DFT results

r2SCAN+rVV10 run on K4Li2HgS4 (space group I4/mmm) finished: unit cell volume (22 atoms) = 583.7 Å³
WC run on cubic MgO (magnesia) (space group Fm-3m) finished: unit cell volume = 76.41 Å³, number of formula units Z = 4, volume per atom = 9.552 Å³
MACE-MPA-0 (machine-learned potential) run on orthorhombic Na5InO4 (space group Pmmn) finished: unit cell volume = 320.4 Å³, number of formula units Z = 2, volume per atom = 16.02 Å³
DFT-r2SCAN run on Mg4PdAg2 (space group R-3m) finished: unit cell volume (hexagonal axes) = 401.4 Å³, number of atoms in the cell = 21